Calculated properties

[r2SCAN with spin–orbit coupling] Sn4CaSe5 in Immm, No. 71, mobile electrons (remark: The undoped crystal's own electrons and holes change the coefficient by 10 μV/K or more up to 10¹⁸ per cm³ at 300 K, up to 10¹⁹ at 600 K and up to 10²⁰ at 900 K, and the second set's often at heavier doping and lower temperature too. Those values, of which some even have their sign reversed, hang on the gap, and on giving electrons and holes the same relaxation time. r2SCAN usually makes a gap too narrow. HSE06 gives these bands a gap of 0.23 eV): peak thermoelectric power factor per relaxation time at 600 K for a thermopower magnitude of 100 μV/K or more = 21 ×10¹⁰ W/(m K² s)
[r²SCAN] ScNbCo2Bi2 in Pmn21, at 300 K: grain-interior phonon thermal conductivity parallel to a at 100 nm grain size = 6.3 W/m-K, intragrain lattice thermal conductivity along b for a grain size of 100 nm = 5.5 W/m-K, c-axis κph within one 100 nm crystallite = 7.2 W/m-K
[r2SCAN+rVV10] LaHfNbO5 in P21: formation energy = -3.51 eV atom⁻¹
[HSE] WTl2Br6 in I4/m, No. 87: theoretical lowest direct bandgap = 1.26 eV
[r2SCAN+rVV10] Cs3In2Cl7 in I4/mmm: reflectivity for light of wavelength 450 nm = 6 %, reflectivity for light of wavelength 550 nm = 3 %, reflectivity for light of wavelength 633 nm = 2 %, reflectivity for light of wavelength 650 nm = 2 %
[GGA-PBEsol] Al3ScSi2O10 in Pnn2, No. 34: minimum optical phonon frequency ω_min at the Γ point (imaginary modes negative) = 34.75 1/cm, relative permittivity εr (electronic contribution, averaged over directions) = 3.006, long-wavelength refractive index n∞ averaged over polarisation directions = 1.734
[r2SCAN+rVV10] Ac6LiSi2S14 in P3, No. 143: resistivity–mean free path product along the worst axis = 185 ×10⁻¹⁶ Ω m², current spin polarization = -50 %
[r2SCAN+rVV10 with HSE06 band edges] In2Zn3Se6 in R3, No. 146, Zn_{In} center, 3a position with (x, y, z) = (0, 0, 0.5): (0/-1) charge transition level above the VBM = 0.06 eV, (0/-1) charge transition level below the CBM = 1.82 eV
[r2SCAN+U] MnCoYBaO5 in Cm, No. 8: NN Co–O separation = 1.97 Å, NN Mn–O separation = 1.98 Å, NN Y–O separation = 2.37 Å, NN Ba–O separation = 2.73 Å
[r2SCAN+rVV10] C15 V2Ta, (110) slab: surface energy per unit area = 3.20 J/m^2
[GGA-PBEsol] In3Al2P4Sb in R3m, +3% biaxial strain in the (0001) plane (remark: without LO-TO splitting): highest-frequency Γ mode without LO–TO splitting = 420 1/cm
[r²SCAN] NpRh2Tl2S6 in C2/m, No. 12: me* = 0.50 m₀
[r2SCAN+rVV10] InS (indium monosulfide) in R-3m, No. 166, at a temperature of 600 K: median mean free path (MFP) of heat-conducting phonons = 26 nm, median phonon group velocity (heat-carrying modes) = 1.8 km s⁻¹, median lifetime of heat-carrying phonons = 15 ps
[r2SCAN with HSE06 band edges] monoclinic hafnium oxide in P2_1/c, No. 14, N_{i} center, defect formation energy minimized over growth conditions (remark: further charges may be stable): ΔEf(q = +2) with the Fermi energy at the VBM = 1.52 eV, ΔEf(q = +1) with the Fermi energy at the VBM = 3.31 eV, ΔEf(q = 0) with the Fermi energy at the VBM = 5.68 eV, ΔEf(q = -1) with the Fermi energy at the VBM = 8.12 eV, ΔEf(q = -2) with the Fermi energy at the VBM = 12.35 eV
[r2SCAN+U] GeVO4 in I-4: me* = 10.00 m₀
[EV93] Pt2NaSe3 in R-3m, No. 166: theoretical min. direct gap = 0.920 eV